Simulation summary

Formula & Space group & Method & Result \\
\hline
W2B & I4/mcm & r2SCAN & cell volume V 147.1 Å³; number of formula units Z 4 \\
HfZr2TiPt4 & Pm & r2SCAN & cell volume V (8 atoms) 146.6 Å³; volume per atom 18.32 Å³ \\
TlCuS & P4/nmm, no. 129 & r2SCAN+rVV10 & cell volume V 122.8 Å³; number of atoms in the cell 6; volume per atom 20.47 Å³ \\
ThPb$_2$ & P4/nmm, no. 129 & PET-OMat-S (machine-learned potential) & cell volume V 189.0 Å³; number of atoms in the cell 6; volume per atom 31.50 Å³ \\
Sc$_5$Ga$_4$ & C2/m, no. 12 & r2SCAN+SOC & cell volume V (18 atoms) 353.0 Å³ \\
ScVNi$_2$ & P4/mmm, no. 123 & PBEsol & cell volume V (Z = 1) 54.25 Å³ \\
Mn$_3$FeC$_4$ & Pmm2, no. 25 & PBEsol & cell volume V 72.74 Å³; number of formula units Z 1 \\
MgZn$_3$O$_4$ & R3m, no. 160 & PBEsol & cell volume V (hexagonal axes) 283.1 Å³; number of formula units Z 3; volume per atom 11.80 Å³ \\
C$_{2}$KN$_{4}$Ti & P-3m1 & r2SCAN & cell volume V (Z = 1) 104.2 Å³ \\
Y$_2$PdCuAl$_4$ & Amm2, no. 38 & PBEsol & cell volume V (Z = 2) 289.9 Å³ \\
Gd2CF2 & P-3m1 & SevenNet-l3i5 (machine-learned potential) & cell volume V 79.10 Å³; number of formula units Z 1; volume per atom 15.82 Å³ \\
PtNi$_3$Si$_4$ & Pm, no. 6 & rVV10 & cell volume V (8 atoms) 106.8 Å³ \\